Computed values

compound & symmetry & method & remark & result \\
\hline
gallium & Cmcm, no. 63 & r²SCAN & - & unit cell volume (4 atoms) 72.52 Å³ \\
Y2Hf2O5Se2 & I4/mmm, no. 139 & r2SCAN+rVV10 & - & unit cell volume (22 atoms) 375.5 Å³ \\
In3SbS2 & Pmn21 & r2SCAN+rVV10 & - & cell volume 295.2 Å³; number of atoms in the cell 12; volume per atom 24.60 Å³ \\
SiP4Se7 & P-3m1 & optB88-vdW & - & cell volume (Z = 1) 259.8 Å³; volume per atom 21.65 Å³ \\
LaSc2Al2 & P4/mbm, no. 127 & SevenNet-l3i5 (machine-learned potential) & - & cell volume (10 atoms) 233.6 Å³ \\
KAg2Hg2F7 & Imm2 & r²SCAN & - & unit cell volume 406.3 Å³; number of atoms in the cell 24; volume per atom 16.93 Å³ \\
Cs2Ag2HfSe4 & C222, no. 21 & GGA-PBEsol & - & unit cell volume (18 atoms) 547.2 Å³; volume per atom 30.40 Å³ \\
V2CN & R-3m, no. 166 & r2SCAN+rVV10 & - & unit-cell volume (hexagonal axes, Z = 3) 105.4 Å³ \\
Ag3ClF2 & I4/mmm, no. 139 & PET-MAD-S 1.6 (machine-learned potential) & - & conventional cell volume 207.3 Å³; number of formula units Z 2 \\
CaHfSiO5 & C2/c & r²SCAN & - & unit cell volume (32 atoms) 405.4 Å³; volume per atom 12.67 Å³ \\
WRu5Al4 & P4/mmm, no. 123 & r²SCAN & - & cell volume 135.9 Å³; number of atoms in the cell 10 \\
Ga6BiPO14 & R3m & SevenNet-0 (machine-learned potential) & - & volume of the unit cell (hexagonal axes, 66 atoms) 798.9 Å³; volume per atom 12.11 Å³ \\
SnPtS2Te2 & Imm2, no. 44 & PET-MAD-S 1.6 (machine-learned potential) & - & volume of the unit cell (24 atoms) 637.5 Å³ \\
TlTaS3 & Pnma & r2SCAN-L & - & volume of the unit cell (Z = 4) 478.0 Å³; volume per atom 23.90 Å³ \\
CsKAg2O4 & C2 & r2SCAN+D3(BJ) & - & unit-cell volume (16 atoms) 354.8 Å³ \\
In2GaPBi2 & P3m1, no. 156 & PET-OMat-S (machine-learned potential) & - & volume of the conventional unit cell (Z = 1) 199.9 Å³; volume per atom 33.32 Å³ \\
Ba4SbTe2I & I4/mmm & LDA & - & unit cell volume (Z = 2) 655.7 Å³ \\
Ti2PdNiZn2In2 & P-4m2, no. 115 & PET-OMat-S (machine-learned potential) & - & cell volume V (8 atoms) 128.9 Å³ \\
Ba7Bi8O24 & Pm-3m, no. 221 & r²SCAN & - & unit cell volume (39 atoms) 646.2 Å³; volume per atom 16.57 Å³ \\
La3SbS6 & P2_1, no. 4 & r2SCAN+rVV10 & - & unit cell volume 537.0 Å³; number of formula units Z 2; volume per atom 26.85 Å³ \\
BaEuCuSi3 & Fddd, no. 70 & PBE+U & - & unit cell volume 2280 Å³; number of formula units Z 16 \\
Cd4STe3 & Pmm2, no. 25 & Stillinger-Weber (force field) & - & unit cell volume 251.6 Å³; number of formula units Z 1; volume per atom 31.45 Å³ \\
WRuO4 & P-421m & PET-OMat-S (machine-learned potential) & - & unit cell volume 135.8 Å³; number of formula units Z 2; volume per atom 11.31 Å³ \\
AlVTe2O8 & P21/c & revPBE & it relaxed far from the starting structure & unit cell volume 799.7 Å³; number of formula units Z 4; volume per atom 16.66 Å³ \\